Task: estimate the r2SCAN meta-GGA result for Pb15Zr16RuO48 (P1).
Answer: shear modulus 60 GPa and Young's modulus 153 GPa

Task: estimate the r2SCAN meta-GGA result for YPt6Sb (P4/mmm).
Answer: shear modulus 52.4 GPa, Young's modulus 144 GPa, Poisson ratio 0.38, density 17 g/cm³, hydrostatic bulk modulus 198 GPa and universal anisotropy index 0.73